Computed values

According to DFT-r2SCAN, Ag$_2$Cr$_2$TiS$_6$ (P$\bar{3}$1m, No. 162) has a zz component of the Ag electric-field-gradient tensor in its principal axis system of -2.73 ×10²¹ V/m², an Ag quadrupolar asymmetry parameter η$_Q$ of 0.00, a zz component of the Cr electric-field-gradient tensor in its principal axis system of -0.055 ×10²¹ V/m², a Cr quadrupolar asymmetry parameter η$_Q$ of 0.01, a size of the Cr NMR quadrupolar coupling C$_Q$ of 0.199 MHz and a highest Cr NQR frequency of 0.099 MHz. At the DFT-r2SCAN level, LaMg$_2$TaN$_4$ (Pmn2$_1$, No. 31) shows a zz component of the La electric-field-gradient tensor in its principal axis system of 9.38 ×10²¹ V/m², a La quadrupolar asymmetry parameter η$_Q$ of 0.89, a size of the La NMR quadrupolar coupling C$_Q$ of 46.7 MHz, a highest La NQR frequency of 9.17 MHz, a zz component of the Mg electric-field-gradient tensor in its principal axis system of 0.66 ×10²¹ V/m² and a Mg quadrupolar asymmetry parameter η$_Q$ of 0.54. According to r2SCAN+rVV10, Na$_4$LaAc$_3$Te$_8$ (R$\bar{3}$m, No. 166) has a zz component of the La electric-field-gradient tensor in its principal axis system of 1.15 ×10²¹ V/m², a La quadrupolar asymmetry parameter η$_Q$ of 0.00, a size of the La NMR quadrupolar coupling C$_Q$ of 5.72 MHz, a highest La NQR frequency of 1.22 MHz, a zz component of the Ac electric-field-gradient tensor in its principal axis system of 3.93 ×10²¹ V/m² and an Ac quadrupolar asymmetry parameter η$_Q$ of 0.26. According to r2SCAN+rVV10, TiTeSe (P21/m) has a zz component of the Ti electric-field-gradient tensor in its principal axis system of -2.38 ×10²¹ V/m², a Ti quadrupolar asymmetry parameter η$_Q$ of 0.14, a size of the Ti NMR quadrupolar coupling C$_Q$ of 14.2 MHz, a highest Ti NQR frequency of 3.04 MHz, a zz component of the Te electric-field-gradient tensor in its principal axis system of 12.6 ×10²¹ V/m² and a Te quadrupolar asymmetry parameter η$_Q$ of 0.83. At the r2SCAN+rVV10 level, Na$_3$CeY$_3$Se$_8$ (R$\bar{3}$m, No. 166) shows a zz component of the Na electric-field-gradient tensor in its principal axis system of -0.082 ×10²¹ V/m², a Na quadrupolar asymmetry parameter η$_Q$ of 0.25, a size of the Na NMR quadrupolar coupling C$_Q$ of 0.207 MHz, a highest Na NQR frequency of 0.105 MHz, a zz component of the Ce electric-field-gradient tensor in its principal axis system of 5.15 ×10²¹ V/m² and a Ce quadrupolar asymmetry parameter η$_Q$ of 0.00. According to r2SCAN+rVV10, CsTlAgCl$_4$ (Cmcm, No. 63) has a zz component of the Cs electric-field-gradient tensor in its principal axis system of -0.72 ×10²¹ V/m², a Cs quadrupolar asymmetry parameter η$_Q$ of 0.00, a size of the Cs NMR quadrupolar coupling C$_Q$ of 0.060 MHz, a highest Cs NQR frequency of 0.013 MHz, a zz component of the Tl electric-field-gradient tensor in its principal axis system of -3.73 ×10²¹ V/m² and a Tl quadrupolar asymmetry parameter η$_Q$ of 0.19. At the DFT-r2SCAN level, ZrNb2Mn9 (R-3m) shows a zz component of the Zr electric-field-gradient tensor in its principal axis system of -2.79 ×10²¹ V/m², a Zr quadrupolar asymmetry parameter η$_Q$ of 0.35, a size of the Zr NMR quadrupolar coupling C$_Q$ of 11.9 MHz, a highest Zr NQR frequency of 3.48 MHz, a zz component of the Nb electric-field-gradient tensor in its principal axis system of -2.09 ×10²¹ V/m² and a Nb quadrupolar asymmetry parameter η$_Q$ of 0.41. According to DFT-r2SCAN, MgAg2In (P63/mmc) has a zz component of the Mg electric-field-gradient tensor in its principal axis system of 2.28 ×10²¹ V/m², a Mg quadrupolar asymmetry parameter η$_Q$ of 0.00, a size of the Mg NMR quadrupolar coupling C$_Q$ of 11.0 MHz, a highest Mg NQR frequency of 3.29 MHz, a zz component of the Ag electric-field-gradient tensor in its principal axis system of -4.94 ×10²¹ V/m² and an Ag quadrupolar asymmetry parameter η$_Q$ of 0.00. At the DFT-r2SCAN level, Li$_3$MnZr$_2$Se$_6$ (C2/m, No. 12) shows a zz component of the Mn electric-field-gradient tensor in its principal axis system of -0.58 ×10²¹ V/m², a Mn quadrupolar asymmetry parameter η$_Q$ of 0.31, a size of the Mn NMR quadrupolar coupling C$_Q$ of 4.63 MHz, a highest Mn NQR frequency of 1.36 MHz, a zz component of the Zr electric-field-gradient tensor in its principal axis system of -1.62 ×10²¹ V/m² and a Zr quadrupolar asymmetry parameter η$_Q$ of 0.12. According to DFT-r2SCAN, Fe$_2$RuZnN (P4/mmm, No. 123) has a zz component of the Zn electric-field-gradient tensor in its principal axis system of 3.94 ×10²¹ V/m², a Zn quadrupolar asymmetry parameter η$_Q$ of 0.00, a size of the Zn NMR quadrupolar coupling C$_Q$ of 11.6 MHz, a highest Zn NQR frequency of 3.49 MHz, a zz component of the N electric-field-gradient tensor in its principal axis system of 0.47 ×10²¹ V/m² and a N quadrupolar asymmetry parameter η$_Q$ of 0.00. At the r2SCAN+rVV10 level, Cs$_2$BeZrSe$_4$ (Fddd, No. 70) shows a zz component of the Se electric-field-gradient tensor in its principal axis system of 11.3 ×10²¹ V/m² and a Se quadrupolar asymmetry parameter η$_Q$ of 0.28. According to r2SCAN+U, SrFe$_4$O$_8$ (P$\bar{1}$, No. 2) has a zz component of the Sr electric-field-gradient tensor in its principal axis system of -11.5 ×10²¹ V/m², a Sr quadrupolar asymmetry parameter η$_Q$ of 0.33, a size of the Sr NMR quadrupolar coupling C$_Q$ of 84.5 MHz and a highest Sr NQR frequency of 14.0 MHz.